First-principles data

[r2SCAN] VMnGaC (P-6m2) (remark: doubtful): cell volume V (Z = 2) = 93.95 Å³
[r2SCAN] Ge3ZnS4 (R-3m): volume of the conventional unit cell (hexagonal axes) = 451.2 Å³, number of atoms in the cell = 24, volume per atom = 18.80 Å³
[r2SCAN] ZrTiNbN4 (Amm2): unit cell volume (28 atoms) = 302.1 Å³
[r2SCAN] Ni3Sc2S6 (P-31m): unit cell volume = 188.3 Å³, number of atoms in the cell = 11
[PBEsol] SiO2 (P21/c): volume of the conventional unit cell (24 atoms) = 354.5 Å³
[SevenNet-l3i5 (machine-learned potential)] 4H-ZnS (P63mc): cell volume (Z = 4) = 162.0 Å³
[LAK] BaNi3Zn2 (P6/mmm): cell volume = 103.4 Å³, number of formula units Z = 1
[r2SCAN] LiMnSe2 (P3m1): volume of the unit cell (4 atoms) = 96.00 Å³
[r2SCAN] Zr2N (I41/amd): unit cell volume = 197.0 Å³, number of formula units Z = 4
[MACE-MPA-0 (machine-learned potential)] LaYCO (R3m): conventional cell volume (hexagonal axes, 12 atoms) = 205.8 Å³, volume per atom = 17.15 Å³
[PET-MAD-S 1.6 (machine-learned potential)] Sr2TiSnO6 (Fm-3m): unit cell volume (40 atoms) = 506.9 Å³
[r2SCAN] Ti2HfN3 (Immm): unit cell volume = 123.4 Å³, number of formula units Z = 2
[PET-MAD-S 1.6 (machine-learned potential)] Hf3GeO8 (Pmm2): cell volume = 131.8 Å³, number of atoms in the cell = 12
[r2SCAN] Na3NbO4 (I-43m): volume of the unit cell = 211.5 Å³, number of formula units Z = 2
[r2SCAN+U] Lu2TiO5 (Pnma): unit cell volume (32 atoms) = 393.0 Å³
[r2SCAN] Cu2CdSnS4 (Aem2): cell volume V = 684.9 Å³, number of atoms in the cell = 32
[r2SCAN] Sc2TaFe2 (Cmmm): cell volume V = 171.8 Å³, number of formula units Z = 2
[r2SCAN0] Cu3CdTi4O12 (Im-3): volume of the unit cell (40 atoms) = 395.2 Å³
[r2SCAN+rVV10] SnGeSi2O8 (Cmmm): unit cell volume = 219.2 Å³, number of formula units Z = 2, volume per atom = 9.131 Å³
[mBEEF] Pt2Mo-type MoNi2: unit cell volume (Z = 2) = 71.16 Å³, volume per atom = 11.86 Å³
[r2SCAN+U] AcCrTeO6 (P312): unit-cell volume (Z = 1) = 126.3 Å³
[GFN1-xTB (tight binding)] MoPtSe4 (P-6m2): unit cell volume = 106.3 Å³, number of formula units Z = 1
[r2SCAN] HgZnSSe (P2/m): cell volume V (8 atoms) = 160.9 Å³
[PET-MAD-S 1.6 (machine-learned potential)] Nb5W4Al (P4/mmm): volume of the unit cell = 169.8 Å³, number of formula units Z = 1, volume per atom = 16.98 Å³
[PBEsol] rock-salt LaN (Fm-3m): cell volume V = 145.0 Å³, number of atoms in the cell = 8
[r2SCAN] Sc2Pt4AlSi (Amm2): conventional cell volume = 257.8 Å³, number of formula units Z = 2, volume per atom = 16.11 Å³
[PBEsol] Cd3N2 (P63/mmc): conventional cell volume (Z = 2) = 160.2 Å³
[PBEsol] elpasolite Rb2KFeF6: conventional cell volume = 693.9 Å³, number of atoms in the cell = 40
[HSE06] In4Al3Sb7 (R3m): conventional cell volume (hexagonal axes) = 1366 Å³, number of formula units Z = 3, volume per atom = 32.53 Å³
[PBE] ordered Ge0.375Si0.625 (Cm): conventional cell volume = 346.3 Å³, number of atoms in the cell = 16
[PBE] K2AgBi (I4/mmm): cell volume V = 1424 Å³, number of atoms in the cell = 32
[r2SCAN+rVV10] NaLiI3 (C2/m): unit-cell volume = 666.0 Å³, number of formula units Z = 4